Simulation summary

MACE-MPA-0 (machine-learned potential) run on perovskite-type GdRh3B, -3.6% strain along [001], no Poisson relaxation finished: energy relative to the unstrained cell = 19.46 meV/atom, uniaxial stress, positive in tension = -12.14 GPa
r²SCAN run on NaRh2O4H (P-3m1, No. 164) finished: calculated band gap = 1.62 eV
SevenNet-0 (machine-learned potential) run on ZnGePAs (R3m, No. 160), (11-20) facet, slab thickness = 8.0 Å finished: surface energy = 0.39 J/m2
GGA-PBEsol run on Zn3Ga (P63/mmc, No. 194) finished: density = 7.29 g/cm³, states at Fermi level = 0.30 per eV per atom